crystal & symmetry & functional & remark & result \\
\hline
KCrS$_2$O$_8$ & P$\bar{3}$, no. 147 & OFR2 & - & cell volume (12 atoms) 153.4 Å³ \\
Ti4CuTe8 & F-43m & DFT-r2SCAN & - & cell volume 1416 Å³; number of atoms in the cell 52 \\
C$_{12}$H$_{13}$N$_3$O$_4$S & P$\bar{1}$, no. 2 & r²SCAN+rVV10 & - & unit-cell volume 625.0 Å³; number of formula units Z 2 \\
SrLa$_3$Si$_8$ & C222, no. 21 & MACE-MPA-0 (machine-learned potential) & - & conventional cell volume 521.6 Å³; number of atoms in the cell 24; volume per atom 21.74 Å³ \\
ZrCd$_2$ & Fd$\bar{3}$m, no. 227 & DFT-PBEsol & - & volume of the conventional unit cell 501.6 Å³; number of atoms in the cell 24 \\
TaNb$_2$Ru & F$\bar{4}$3m, no. 216 & DFT-r2SCAN & - & cell volume V 265.6 Å³; number of atoms in the cell 16; volume per atom 16.60 Å³ \\
BaSi & Cmcm, no. 63 & DFT-r2SCAN & - & unit cell volume (8 atoms) 253.0 Å³ \\
YHfCu$_2$ & P4/mmm, no. 123 & r²SCAN+SOC & - & volume of the unit cell 74.79 Å³; number of formula units Z 1; volume per atom 18.70 Å³ \\
Ca$_2$Mg$_2$Ag$_3$AuZn$_2$ & C2, no. 5 & MACE-MPA-0 (machine-learned potential) & - & cell volume V (Z = 2) 438.0 Å³ \\
FeH$_2$Br$_5$ & P2$_1$/m, no. 11 & r²SCAN+U+rVV10 & - & unit cell volume 466.2 Å³; number of formula units Z 2; volume per atom 29.14 Å³ \\
CaLaIrZn & Amm2, no. 38 & DFT-PBEsol & - & conventional cell volume (Z = 2) 189.7 Å³ \\
Zr$_2$NbAu & P4/mmm, no. 123 & TM & - & unit cell volume 78.63 Å³; number of formula units Z 1 \\
Ca$_4$Pt$_3$Ag & R$\bar{3}$m, no. 166 & DFT-r2SCAN & - & volume of the unit cell (hexagonal axes) 520.1 Å³; number of atoms in the cell 24 \\
post-perovskite CaIrO$_3$ & - & DFT-r2SCAN & - & cell volume 227.8 Å³; number of formula units Z 4 \\
KNaBaSrIr6Ge6 & Pmm2 & DFT-r2SCAN & - & unit cell volume (32 atoms) 674.2 Å³; volume per atom 21.07 Å³ \\
La5CuS4 & Cm & DFT-r2SCAN & - & volume of the conventional unit cell (40 atoms) 1038 Å³; volume per atom 25.95 Å³ \\
Cd$_3$HgZn$_2$S$_6$ & Cm, no. 8 & DFT-r2SCAN & - & unit cell volume 563.3 Å³; number of atoms in the cell 24; volume per atom 23.47 Å³ \\
Ag$_2$VO$_2$(PO$_4$) & C2/m, no. 12 & DFT-r2SCAN & - & cell volume V (Z = 4) 488.0 Å³ \\
Ti$_5$Ru$_3$Ga$_2$ & P3m1, no. 156 & PET-OMat-S (machine-learned potential) & - & cell volume V (Z = 1) 158.4 Å³ \\
Sr$_2$Au$_5$Al$_3$ & Ibam, no. 72 & DFT-r2SCAN & - & volume of the conventional unit cell 862.8 Å³; number of atoms in the cell 40; volume per atom 21.57 Å³ \\
NaSr2AcTe4 & P2/m & DFT-r2SCAN & - & volume of the conventional unit cell (8 atoms) 299.2 Å³; volume per atom 37.40 Å³ \\
BaSr$_2$Al$_2$MoO$_9$ & P$\bar{3}$m1, no. 164 & DFT-PBEsol & - & unit cell volume (15 atoms) 173.0 Å³; volume per atom 11.53 Å³ \\
MnGa$_2$S$_4$ & P$\bar{3}$m1, no. 164 & r²SCAN+rVV10 & not the ground state & unit-cell volume 144.0 Å³; number of formula units Z 1; volume per atom 20.58 Å³ \\
GeSiO$_4$ & I$\bar{4}$, no. 82 & DFT-r2SCAN & - & volume of the conventional unit cell 183.7 Å³; number of formula units Z 2; volume per atom 15.31 Å³ \\
Co$_3$Ni & P2/m, no. 10 & EAM (force field) & - & unit-cell volume 89.54 Å³; number of formula units Z 2 \\
AgZn2AlSe4 & I-42m & DFT-PBEsol & - & unit cell volume 371.2 Å³; number of atoms in the cell 16 \\
CsLaTeS & P1, no. 1 & DFT-PBEsol & - & cell volume V 440.2 Å³; number of atoms in the cell 12 \\
Na2LiIrO4 & P2/m & DFT-r2SCAN & - & unit cell volume (8 atoms) 84.64 Å³ \\
AgCuHgSnS$_4$ & I$\bar{4}$, no. 82 & DFT-PBEsol & - & conventional cell volume 356.7 Å³; number of atoms in the cell 16 \\
NbRu & Cmmm & DFT-PBE & - & unit cell volume 64.46 Å³; number of atoms in the cell 4; volume per atom 16.12 Å³ \\
TaVN$_2$ & Pmm2, no. 25 & DFT-r2SCAN & - & unit-cell volume (4 atoms) 38.88 Å³; volume per atom 9.719 Å³ \\
Ca4HfN4 & Cmcm & DFT-r2SCAN & - & unit-cell volume (Z = 4) 610.9 Å³; volume per atom 16.97 Å³ \\